Computed values

Crystal  Space group  Theory  Unit-cell volume (Z = 2) [Å³]  Volume per atom [Å³]
YScAlN$_3$  Imm2, orthorhombic  SevenNet-0 (machine-learned potential)  141.4  11.78